Simulation summary

crystal & space group & method & remark & result \\
\hline
monoclinic CsCrCl3 & Cc, No. 9 & r2SCAN+U+rVV10 & - & magnetic moment per formula unit 0.00 μB \\
CaVSiO5 & P21/c & r2SCAN+U & - & net magnetic moment per formula unit 0.00 μB \\
hexagonal YSc5Al3 & P63/mcm, No. 193 & DFT-r2SCAN & - & total magnetic moment 2.10 μB/formula unit \\
orthorhombic CsFeBP3O11 & Pnma, No. 62 & r2SCAN+U & - & net moment 0.00 μB/formula unit \\
tetragonal Ba2RuSnO6 & P4/mmm, No. 123 & DFT-HSE06 & another spin order may be lower & net magnetic moment 2.01 μB per formula unit \\
cubic CaFe3Ti4O12 & Im-3, No. 204 & r2SCAN+U & the magnetic order is undecided & net magnetic moment 12.0 μB/formula unit \\
triclinic In2Sn17 & P1, No. 1 & DFT-r2SCAN & - & net moment 0.00 μB per formula unit \\
tetragonal La4Pt2Au & I-42d, No. 122 & DFT-PBEsol & - & magnetic moment 0.00 μB/formula unit \\
PtBi2 & P31m & r2SCAN+rVV10 & - & total spin moment 0.00 μB per formula unit \\
orthorhombic NiFe2AsTe2 & Cmcm, No. 63 & DFT-r2SCAN & - & magnetic moment 0.00 μB per formula unit \\
triclinic MnAu2Ag6 & P-1, No. 2 & DFT (LDA) & another spin order may be lower & net moment per formula unit 4.09 μB \\
Co7In & Fm-3m & DFT-r2SCAN & another spin order may be lower & magnetic moment per formula unit 11.89 μB \\
orthorhombic Zn2MnO4 & Imma, No. 74 & r2SCAN+U+rVV10 & - & magnetic moment per formula unit 0.00 μB \\
triclinic TiVW & P-1, No. 2 & DFT-r2SCAN & - & magnetic moment 0.00 μB/formula unit \\
Ni4Ga5Sn & P3m1 & DFT-r2SCAN & - & magnetic moment 0.00 μB per formula unit \\
cubic double perovskite Sr2MnMoO6 & Fm-3m, No. 225 & LAK & other calculations of this phase find no net moment & total spin moment 4.15 μB/formula unit \\
tetragonal Sr2CoMoO6 & I4/m, No. 87 & MS-PBEl & other calculations of this phase find no net moment & total magnetic moment 1.0 μB/formula unit \\
monoclinic MgMnO3 & C2/m, No. 12 & DFT-HSE06 & - & total magnetic moment 0.00 μB per formula unit \\
monoclinic Y3GeTaCl5 & P21/m, No. 11 & r2SCAN+rVV10 & the magnetic order is undecided & total spin moment per formula unit 0.08 μB \\
YTiO3 & P-1 & r2SCAN+U & - & total spin moment 0.00 μB per formula unit \\
trigonal Mg2ZnP2 & P3m1, No. 156 & DFT-r2SCAN & - & net moment 0.00 μB/formula unit \\
trigonal Ta2BS2 & P-3m1, No. 164 & r2SCAN+rVV10 & - & net magnetic moment 0.00 μB per formula unit \\
La7LuAg8O16 & P-1 & r2SCANh & - & net magnetic moment per formula unit 0.00 μB \\
Li2Ag & Pnma & DFT-r2SCAN & - & total magnetic moment 0.00 μB/formula unit \\